Calculated properties

Task: estimate the r2SCAN meta-GGA result for CdSnGe₂P₄ in I-4, #82.
Answer: unit-cell volume 368.5 Å³, number of atoms in the cell 16 and volume per atom 23.03 Å³

Q: What does r2SCAN meta-GGA give for BeZnPbSiAs₄ in I-4, #82?
A: The unit-cell volume (16 atoms) is 360.6 Å³.

Task: estimate the r²SCAN+rVV10 result for Fe₂IBr₃ in Pm, #6.
Answer: unit-cell volume 160.9 Å³, number of formula units Z 1 and volume per atom 26.82 Å³

Task: estimate the DFT (PBEsol) result for In₃Ga₅Sb₈ in I-4m2, #119.
Answer: unit-cell volume 986.1 Å³ and number of formula units Z 2